DFT results

We ran r²SCAN on URuGa (P-62m) and found that its isochoric heat capacity (50 K) is 33.6 J/(mol K), its isochoric heat capacity (100 K) is 57.3 J/(mol K), its isochoric heat capacity (200 K) is 69.6 J/(mol K), its isochoric heat capacity (298 K) is 72.3 J/(mol K), its isochoric heat capacity (600 K) is 74.1 J/(mol K) and its isochoric heat capacity (1000 K) is 74.7 J/(mol K).
When SrGaGeH (P3m1) is calculated with r²SCAN, the isochoric heat capacity (50 K) is 27.6 J/(mol K), the isochoric heat capacity (100 K) is 52.8 J/(mol K), the isochoric heat capacity (200 K) is 69.2 J/(mol K), the isochoric heat capacity (298 K) is 76.8 J/(mol K), the isochoric heat capacity (600 K) is 90.0 J/(mol K) and the isochoric heat capacity (1000 K) is 95.6 J/(mol K).
When MgSnTe2 (P3m1) is calculated with r2SCAN+rVV10, the isochoric heat capacity (50 K) is 50.4 J/(mol K), the isochoric heat capacity (100 K) is 76.4 J/(mol K), the isochoric heat capacity (200 K) is 92.0 J/(mol K), the isochoric heat capacity (298 K) is 96.0 J/(mol K), the isochoric heat capacity (600 K) is 98.8 J/(mol K) and the isochoric heat capacity (1000 K) is 99.6 J/(mol K).
When perovskite calcium iridate (CaIrO3) is calculated with r²SCAN, the isochoric heat capacity (50 K) is 13.5 J/(mol K), the isochoric heat capacity (100 K) is 40.0 J/(mol K), the isochoric heat capacity (200 K) is 78.5 J/(mol K), the isochoric heat capacity (298 K) is 98.0 J/(mol K), the isochoric heat capacity (600 K) is 117.0 J/(mol K) and the isochoric heat capacity (1000 K) is 121.5 J/(mol K).
When SrMgH4 (Cmc21) is calculated with r²SCAN, the isochoric heat capacity (50 K) is 15.6 J/(mol K), the isochoric heat capacity (100 K) is 33.0 J/(mol K), the isochoric heat capacity (200 K) is 55.2 J/(mol K), the isochoric heat capacity (298 K) is 75.6 J/(mol K), the isochoric heat capacity (600 K) is 116.4 J/(mol K) and the isochoric heat capacity (1000 K) is 135.0 J/(mol K).
When Sc3FeC4 (Immm) is calculated with r²SCAN, the isochoric heat capacity (50 K) is 8.0 J/(mol K), the isochoric heat capacity (100 K) is 44.8 J/(mol K), the isochoric heat capacity (200 K) is 109.6 J/(mol K), the isochoric heat capacity (298 K) is 144.8 J/(mol K), the isochoric heat capacity (600 K) is 181.6 J/(mol K) and the isochoric heat capacity (1000 K) is 192.8 J/(mol K).
When Ac2GeCl2 (P-3m1) is calculated with r2SCAN+rVV10, the isochoric heat capacity (50 K) is 55.0 J/(mol K), the isochoric heat capacity (100 K) is 95.5 J/(mol K), the isochoric heat capacity (200 K) is 116.0 J/(mol K), the isochoric heat capacity (298 K) is 120.5 J/(mol K), the isochoric heat capacity (600 K) is 123.5 J/(mol K) and the isochoric heat capacity (1000 K) is 124.5 J/(mol K).
When WMoSe2S2 (P3m1) is calculated with r2SCAN+rVV10, the isochoric heat capacity (50 K) is 23.4 J/(mol K), the isochoric heat capacity (100 K) is 66.0 J/(mol K), the isochoric heat capacity (200 K) is 114.6 J/(mol K), the isochoric heat capacity (298 K) is 132.0 J/(mol K), the isochoric heat capacity (600 K) is 144.6 J/(mol K) and the isochoric heat capacity (1000 K) is 148.2 J/(mol K).
When Bi8Te9 (R-3m) is calculated with r2SCAN+rVV10, the isochoric heat capacity (50 K) is 274 J/(mol K), the isochoric heat capacity (100 K) is 376 J/(mol K), the isochoric heat capacity (200 K) is 411 J/(mol K), the isochoric heat capacity (298 K) is 418 J/(mol K), the isochoric heat capacity (600 K) is 423 J/(mol K) and the isochoric heat capacity (1000 K) is 423 J/(mol K).
When barium hexathiohypodiphosphate (Ba2P2S6) (P21/c) is calculated with r2SCAN+rVV10, the isochoric heat capacity (50 K) is 69 J/(mol K), the isochoric heat capacity (100 K) is 132 J/(mol K), the isochoric heat capacity (200 K) is 190 J/(mol K), the isochoric heat capacity (298 K) is 215 J/(mol K), the isochoric heat capacity (600 K) is 239 J/(mol K) and the isochoric heat capacity (1000 K) is 246 J/(mol K).
We ran r2SCAN+rVV10 on fibrous red P (P-1) and found that its isochoric heat capacity (50 K) is 3.7 J/(mol K), its isochoric heat capacity (100 K) is 8.7 J/(mol K), its isochoric heat capacity (200 K) is 17.0 J/(mol K), its isochoric heat capacity (298 K) is 20.6 J/(mol K), its isochoric heat capacity (600 K) is 23.7 J/(mol K) and its isochoric heat capacity (1000 K) is 24.5 J/(mol K). Measurements on P (yellow, I-43m) find a heat capacity of 5.5 cal/(mol K) (273 to 317 K).
When Ba3Al2As4 (Pnma) is calculated with r2SCAN+rVV10, the isochoric heat capacity (50 K) is 90.0 J/(mol K), the isochoric heat capacity (100 K) is 154.8 J/(mol K), the isochoric heat capacity (200 K) is 198.9 J/(mol K), the isochoric heat capacity (298 K) is 212.4 J/(mol K), the isochoric heat capacity (600 K) is 221.4 J/(mol K) and the isochoric heat capacity (1000 K) is 223.2 J/(mol K).
We ran r²SCAN on CaMg2S3 (P-3m1) and found that its isochoric heat capacity (50 K) is 19.2 J/(mol K), its isochoric heat capacity (100 K) is 72.6 J/(mol K), its isochoric heat capacity (200 K) is 121.8 J/(mol K), its isochoric heat capacity (298 K) is 136.2 J/(mol K), its isochoric heat capacity (600 K) is 145.8 J/(mol K) and its isochoric heat capacity (1000 K) is 148.2 J/(mol K).
We ran r2SCAN+U on melilite Sr2CoGe2O7 and found that its isochoric heat capacity (50 K) is 54 J/(mol K), its isochoric heat capacity (100 K) is 119 J/(mol K), its isochoric heat capacity (200 K) is 192 J/(mol K), its isochoric heat capacity (298 K) is 232 J/(mol K), its isochoric heat capacity (600 K) is 277 J/(mol K) and its isochoric heat capacity (1000 K) is 290 J/(mol K).
We ran r2SCAN+U on ZnFe(CO3)2 (P-1) and found that its isochoric heat capacity (50 K) is 20 J/(mol K), its isochoric heat capacity (100 K) is 68 J/(mol K), its isochoric heat capacity (200 K) is 124 J/(mol K), its isochoric heat capacity (298 K) is 155 J/(mol K), its isochoric heat capacity (600 K) is 206 J/(mol K) and its isochoric heat capacity (1000 K) is 230 J/(mol K).
When RuP3O9 (P-1) is calculated with r²SCAN, the isochoric heat capacity (50 K) is 26 J/(mol K), the isochoric heat capacity (100 K) is 73 J/(mol K), the isochoric heat capacity (200 K) is 147 J/(mol K), the isochoric heat capacity (298 K) is 198 J/(mol K), the isochoric heat capacity (600 K) is 273 J/(mol K) and the isochoric heat capacity (1000 K) is 303 J/(mol K).
When CaBi2PdO6 (R3) is calculated with r²SCAN, the isochoric heat capacity (50 K) is 46 J/(mol K), the isochoric heat capacity (100 K) is 98 J/(mol K), the isochoric heat capacity (200 K) is 170 J/(mol K), the isochoric heat capacity (298 K) is 204 J/(mol K), the isochoric heat capacity (600 K) is 236 J/(mol K) and the isochoric heat capacity (1000 K) is 244 J/(mol K).
We ran r²SCAN on BaCr2S4 (Pmmn) and found that its isochoric heat capacity (50 K) is 31.5 J/(mol K), its isochoric heat capacity (100 K) is 83.3 J/(mol K), its isochoric heat capacity (200 K) is 139.3 J/(mol K), its isochoric heat capacity (298 K) is 156.8 J/(mol K), its isochoric heat capacity (600 K) is 170.1 J/(mol K) and its isochoric heat capacity (1000 K) is 172.9 J/(mol K).
We ran r²SCAN on Tb(SO4)F·H2O (P21/c) and found that its isochoric heat capacity (50 K) is 27 J/(mol K), its isochoric heat capacity (100 K) is 70 J/(mol K), its isochoric heat capacity (200 K) is 124 J/(mol K), its isochoric heat capacity (298 K) is 156 J/(mol K), its isochoric heat capacity (600 K) is 201 J/(mol K) and its isochoric heat capacity (1000 K) is 221 J/(mol K).
We ran r²SCAN on sodium selenate (Na2SeO4) (Fddd) and found that its isochoric heat capacity (50 K) is 31.5 J/(mol K), its isochoric heat capacity (100 K) is 72.1 J/(mol K), its isochoric heat capacity (200 K) is 114.1 J/(mol K), its isochoric heat capacity (298 K) is 134.4 J/(mol K), its isochoric heat capacity (600 K) is 160.3 J/(mol K) and its isochoric heat capacity (1000 K) is 168.7 J/(mol K).
We ran r²SCAN on Zn5Se4S (P3m1) and found that its isochoric heat capacity (50 K) is 77 J/(mol K), its isochoric heat capacity (100 K) is 159 J/(mol K), its isochoric heat capacity (200 K) is 219 J/(mol K), its isochoric heat capacity (298 K) is 235 J/(mol K), its isochoric heat capacity (600 K) is 246 J/(mol K) and its isochoric heat capacity (1000 K) is 248 J/(mol K).
We ran r2SCAN+rVV10 on Hg3BeSe4 (I-42m) and found that its isochoric heat capacity (50 K) is 88.8 J/(mol K), its isochoric heat capacity (100 K) is 139.2 J/(mol K), its isochoric heat capacity (200 K) is 174.4 J/(mol K), its isochoric heat capacity (298 K) is 186.4 J/(mol K), its isochoric heat capacity (600 K) is 196.0 J/(mol K) and its isochoric heat capacity (1000 K) is 198.4 J/(mol K).
We ran r²SCAN on BaCaMg2Ge2 (P-3m1) and found that its isochoric heat capacity (50 K) is 56.4 J/(mol K), its isochoric heat capacity (100 K) is 102.0 J/(mol K), its isochoric heat capacity (200 K) is 133.2 J/(mol K), its isochoric heat capacity (298 K) is 141.6 J/(mol K), its isochoric heat capacity (600 K) is 147.6 J/(mol K) and its isochoric heat capacity (1000 K) is 148.8 J/(mol K).
We ran r²SCAN on K2La(NO3)5·2H2O (Fdd2) and found that its isochoric heat capacity (50 K) is 130 J/(mol K), its isochoric heat capacity (100 K) is 261 J/(mol K), its isochoric heat capacity (200 K) is 368 J/(mol K), its isochoric heat capacity (298 K) is 438 J/(mol K), its isochoric heat capacity (600 K) is 571 J/(mol K) and its isochoric heat capacity (1000 K) is 641 J/(mol K).